Calculated properties

Calculations on Ti2Mn2Ir2ZnAl (P-4m2) with r2SCAN meta-GGA yield a maximum local spin magnetic moment μ_spin within a sphere of 3.65 μB and an energy change from the most favourable altermagnetic order to the most favourable competing order of -36 meV per magnetic atom.

Calculations on hexagonal Rb3Nb2Br9 (P63/mmc) with r²SCAN+rVV10 yield a maximum local spin magnetic moment μ_spin within a sphere of 0.59 μB and an energy change from the most favourable altermagnetic order to the most favourable competing order of -169 meV per magnetic atom.

With r²SCAN+U, we obtain for Ca2FeO4 (Cmce) a maximum local spin magnetic moment μ_spin within a sphere of 3.44 μB and an energy change from the most favourable altermagnetic order to the most favourable competing order of -252 meV per magnetic atom.

With r²SCAN+U, we obtain for spherocobaltite (cobaltous carbonate) a maximum local spin magnetic moment μ_spin within a sphere of 2.64 μB, a mean spin-splitting energy over the uppermost 1 eV of the occupied bands of 0.050 eV, an average spin splitting in the lowest 1 eV of unoccupied states of 0.013 eV and an energy change from the most favourable altermagnetic order to the most favourable competing order of 2.6 meV per magnetic atom.

Calculations on monoclinic LiAcPuO5 (C2/c) with r²SCAN+U yield a maximum local spin magnetic moment μ_spin within a sphere of 2.00 μB and an energy change from the most favourable altermagnetic order to the most favourable competing order of -7.8 meV per magnetic atom.

With r2SCAN meta-GGA, we obtain for triclinic KAg2HfF8 (P-1) a maximum local spin magnetic moment μ_spin within a sphere of 0.30 μB.

Calculations on trigonal Rb3LiPu2O9 (P-3m1) with r²SCAN+U yield a maximum local spin magnetic moment μ_spin within a sphere of 1.32 μB.

With r²SCAN+rVV10, we obtain for CuC4N2H4Cl2 (C2/m) a maximum local spin magnetic moment μ_spin within a sphere of 0.60 μB.